DFT results

DFT (r2SCAN) predicts that intermetallic TiCr₂ (Fd3̄m) has a lowest zone-centre optic mode frequency (negative when imaginary) of 236.5 cm⁻¹. r2SCAN with spin–orbit coupling predicts that intermetallic CoPt₃ (P6₃/mmc) has a μ_orb of Pt (spins ∥ a) of 0.081 μ_B. r2SCAN+U predicts that calcium nickel titanium oxide (Ca₂NiTiO₆) (R3̄) has an ε(0) of 49.1. DFT (r2SCAN) predicts that rubidium lead protactinium oxide (Rb₄PbPa₃O₁₂) (Im3̄m) has a real part of the relative permittivity at 633 nm of 3.5 and an absorptive part ε2 of the complex permittivity for 633 nm light of 0.49. r2SCAN+rVV10 predicts that Im-3m V(110) on R-3 Zn2SiO4(11-20) has a shortest interatomic distance across the interface of 1.98 Å and an interface dipole (ID) of -0.93 eV. DFT (r2SCAN) gives Ge3 Ni2 Pt1 Si3 (Amm2) an a-axis length of 3.843 Å, a lattice parameter b of 10.64 Å, a lattice constant c of 6.588 Å, a mass density of 7.574 g cm⁻³, an average nearest-neighbor distance of 2.421 Å and a smallest first-neighbour distance of nickel of 2.398 Å. Boltzmann equation in r2SCAN gives lithium nickel manganese oxide (LiNiMnO₄) (Imma) (remark: without scattering by spins) a r2SCAN anisotropy ratio (max/min) of the lattice thermal conductivity κL at room temperature of 1.34, a smallest principal value of the lattice thermal conductivity tensor at room temperature calculated with the r²SCAN functional of 17.05 W m⁻¹ K⁻¹ and an isotropic average of the lattice thermal conductivity tensor at room temperature (Boltzmann transport, r2SCAN meta-GGA) of 20.72 W m⁻¹ K⁻¹. DFT (r2SCAN) predicts that Ge1 Si3 Y4 (Pmm2) has an avg. Bader charge (Y) of 1.52 e, an avg. Bader charge (Ge) of -1.56 e and an avg. Bader charge (Si) of -1.50 e. DFT (r2SCAN) gives AgRh2F11 (I4/mcm) a magnetization M of 0.29 μB per atom. DFT (r2SCAN) gives Sc2SeO6 (P321) a shear modulus G of 73.9 GPa, a modulus of elasticity in tension of 194 GPa, a Poisson ratio (ν) of 0.31, a mass density of 4.42 g cm⁻³, a bulk modulus of 175 GPa and a universal anisotropy index A^U of 0.04. DFT (r2SCAN) predicts that Ir1 O6 Pd1 Sb1 (P3̄1c) has a resistivity–mean free path product along the worst axis of 69.6 ×10⁻¹⁶ Ω m² and a spin polarization of the current of 100 %. DFT (r2SCAN) predicts that intermetallic PdAg₂Au₆ (C2/m) has a resistivity–mean free path product along the worst axis of 13.9 ×10⁻¹⁶ Ω m². HSE06 with spin–orbit coupling predicts that holes in K3SbS4 (Cmc21) has a peak τ-scaled power factor σS²/τ at room temperature of 11 ×10¹⁰ W/(m K² s), a peak τ-scaled power factor σS²/τ at 600 K of 20 ×10¹⁰ W/(m K² s) and a peak τ-scaled power factor σS²/τ at 900 K of 23 ×10¹⁰ W/(m K² s). r2SCAN+rVV10 gives stannic selenide (I4̄2d) (at 300 K) an upper cut-off frequency enclosing 50% of the integrated spectral thermal conductivity κ(ω) of 30 cm⁻¹ and an upper cut-off frequency enclosing 90% of the integrated spectral thermal conductivity κ(ω) of 86 cm⁻¹. r2SCAN+rVV10 predicts that barium bismuth phosphide (Ba₅BiP₂) (I4/mcm) has a stiffness coefficient c11 of 58.2 GPa, a stiffness coefficient c12 of 20.2 GPa, a stiffness coefficient c13 of 15.5 GPa, a stiffness coefficient c33 of 48.0 GPa, a stiffness coefficient c44 of 17.7 GPa and a stiffness coefficient c66 of 23.9 GPa. When OsTe2 (Pa-3) is measured, a = 6.38 Å (C2 (pyrite type), diffraction). r2SCAN+D4 gives pyrite-type osmium ditelluride an a-axis length of 6.421 Å.